tetragonal La3InO (space group P4/mmm, no. 123) was studied in vdW-DF-cx, where its density of states within about 0.2 eV of the Fermi level equals 0.802 states/eV per atom. Within r2SCAN meta-GGA, tetragonal HfZr3Rh2 (space group P4mm, no. 99) is found to have a field gradient Vzz (Hf) of 8.25 ×10²¹ V/m², a field gradient's asymmetry (Hf) of 0.00, a quadrupole coupling size (Hf) of 672 MHz and a highest NQR line (Hf) of 144 MHz.